According to r²SCAN, MgSiTeO6 (P-31c) (at 600 K) has a median speed of heat-carrying phonons along the lowest-κ direction of 2.4 km/s and a κ-weighted median phonon lifetime for transport along the least conductive direction of 7.1 ps. According to r²SCAN, high-pressure clinoenstatite (MgO₃Si) (calculated at 600 K) has a median group velocity of heat-carrying phonons along the direction of highest thermal conductivity of 4.0 km/s and a median τ_ph (heat carriers, highest-κ direction) of 2.4 ps. At the r2SCAN+rVV10 level, Cu2CrS4 (P-42m) (at 300 K) shows a median group velocity of heat-carrying phonons along the direction of highest thermal conductivity of 2.5 km/s and a median τ_ph (heat carriers, highest-κ direction) of 15 ps. At the r²SCAN level, orthorhombic AlK₂LiP₂ (#72) (calculated at 300 K) shows a median speed of heat-carrying phonons along the lowest-κ direction of 1.8 km/s and a κ-weighted median phonon lifetime for transport along the least conductive direction of 14 ps.